DFT results

## Nb4W4Mo3 in #12
r²SCAN results
theoretical band gap: 0.00 eV

## SmNiRuGe2 in #119, pressure: 1.5 GPa
HSE06 results
theoretical band gap: 0.00 eV

## VMo2O6 in #136
HSE06 results
theoretical band gap: 0.00 eV

## Rh5IrB4 in #12
r²SCAN results
theoretical band gap: 0.00 eV